{"compound": "Ti2Rh5Ir", "space_group": "Pbam", "method": "DFT-r2SCAN", "cell volume [Å³]": 224.0, "number of atoms in the cell": 16}
{"compound": "Ta₃VO₁₀", "space_group": "Pm", "method": "SevenNet-0 (machine-learned potential)", "cell volume (Z = 1) [Å³]": 192.5, "volume per atom [Å³]": 13.75}
{"compound": "Ti3Ru", "space_group": "Immm", "method": "optB88-vdW", "cell volume (Z = 2) [Å³]": 125.4}
{"compound": "LuCuAs₂", "space_group": "P4/nmm", "method": "MACE-MPA-0 (machine-learned potential)", "cell volume [Å³]": 145.0, "number of formula units Z": 2}
{"compound": "Ta₄W₃", "space_group": "I4/mmm", "method": "DFT-r2SCAN", "cell volume [Å³]": 237.9, "number of atoms in the cell": 14}
{"compound": "Pb₂Ge₃", "space_group": "C2/m", "method": "DFT-r2SCAN", "cell volume (Z = 4) [Å³]": 595.3}
{"compound": "Ag₂ZnSnSeTe₃", "space_group": "Cm", "method": "DFT-r2SCAN", "cell volume [Å³]": 489.9, "number of formula units Z": 2}
{"compound": "In₂Pa(PF₆)F₆", "space_group": "R3̄", "method": "DFT-r2SCAN", "cell volume (hexagonal axes) [Å³]": 785.3, "number of atoms in the cell": 48, "volume per atom [Å³]": 16.36}
{"compound": "Y₃Ru₄Sb", "space_group": "R3̄m", "method": "SevenNet-0 (machine-learned potential)", "cell volume (hexagonal axes) [Å³]": 453.8, "number of atoms in the cell": 24}
{"compound": "Ta₄Ni₃", "space_group": "P6/mmm", "method": "DFT-r2SCAN", "cell volume [Å³]": 101.9, "number of atoms in the cell": 7}
{"compound": "Sn₂S₂SeTe", "space_group": "P1", "method": "r²SCAN+D3(BJ)", "cell volume (6 atoms) [Å³]": 157.7}
{"compound": "Rb₃Ag₃Sb₂", "space_group": "R3̄m", "method": "DFT-r2SCAN", "cell volume (hexagonal axes, 24 atoms) [Å³]": 815.5}
{"compound": "Fe", "space_group": "Fm3̄m", "method": "DFT-PBEsol", "remark": "doubtful", "cell volume [Å³]": 39.39, "number of atoms in the cell": 4}
{"compound": "Sc₃ZnGa₂", "space_group": "P4/mmm", "method": "DFT-PBEsol", "cell volume [Å³]": 108.3, "number of atoms in the cell": 6}
{"compound": "NbI3", "space_group": "Pmmn", "method": "r²SCAN+D4", "cell volume [Å³]": 594.9, "number of formula units Z": 4, "volume per atom [Å³]": 37.18}
{"compound": "La₂InGa", "space_group": "Fm3̄m", "method": "rMS-RPBEl", "cell volume [Å³]": 463.7, "number of formula units Z": 4}
{"compound": "Rb₂PbCdI₆", "space_group": "P4/mmm", "method": "DFT-PBEsol", "cell volume [Å³]": 448.3, "number of atoms in the cell": 10, "volume per atom [Å³]": 44.83}
{"compound": "TaMoS2Se2", "space_group": "P-6m2", "method": "PBE+D3(BJ)", "cell volume [Å³]": 115.5, "number of atoms in the cell": 6, "volume per atom [Å³]": 19.25}
{"compound": "MgZnAl₄O₈", "space_group": "F4̄3m", "method": "MACE-MPA-0 (machine-learned potential)", "cell volume [Å³]": 545.1, "number of formula units Z": 4, "volume per atom [Å³]": 9.734}
{"compound": "LuMn₂O₆", "space_group": "P3̄1m", "method": "SevenNet-0 (machine-learned potential)", "cell volume [Å³]": 101.5, "number of formula units Z": 1, "volume per atom [Å³]": 11.28}
{"compound": "Ti₂Cu", "space_group": "Fmmm", "method": "r²SCAN+SOC", "cell volume (Z = 4) [Å³]": 182.4, "volume per atom [Å³]": 15.20}
{"compound": "Sc2TaRh3", "space_group": "Cmmm", "method": "DFT-r2SCAN", "cell volume (12 atoms) [Å³]": 197.6}
{"compound": "NiAgCu₃Al₂", "space_group": "Cm", "method": "MACE-MPA-0 (machine-learned potential)", "cell volume (Z = 2) [Å³]": 184.6}
{"compound": "NaSr₂NdTi₄O₁₂", "space_group": "P4̄2m", "method": "r²SCAN+rVV10", "cell volume (20 atoms) [Å³]": 231.0}
{"compound": "Zr8Co2FeNi", "space_group": "P422", "method": "PET-OMat-S (machine-learned potential)", "cell volume (Z = 1) [Å³]": 222.9, "volume per atom [Å³]": 18.57}
{"compound": "Ga₃NO₃", "space_group": "R3̄m", "method": "PET-OMAD-S (machine-learned potential)", "cell volume (hexagonal axes, 42 atoms) [Å³]": 433.0}
{"compound": "CuNiRh₄S₈", "space_group": "F4̄3m", "method": "MACE-MPA-0 (machine-learned potential)", "cell volume [Å³]": 939.0, "number of formula units Z": 4}
{"compound": "Ge5Se2Te3", "space_group": "R-3m", "method": "DFT-r2SCAN", "cell volume (hexagonal axes) [Å³]": 742.4, "number of atoms in the cell": 30, "volume per atom [Å³]": 24.75}
{"compound": "LiCdPS₄", "space_group": "I4̄", "method": "DFT-PBEsol", "cell volume (Z = 2) [Å³]": 320.6}
{"compound": "ZrNiCuSi₂", "space_group": "I4̄m2", "method": "HISS", "cell volume (10 atoms) [Å³]": 137.1}
{"compound": "BaSrO₂", "space_group": "P4/mmm", "method": "rigid-ion Morse (force field)", "cell volume [Å³]": 76.11, "number of formula units Z": 1, "volume per atom [Å³]": 19.03}
{"compound": "Na₄WO₅", "space_group": "I4", "method": "DFT-HSE06", "cell volume (20 atoms) [Å³]": 255.4}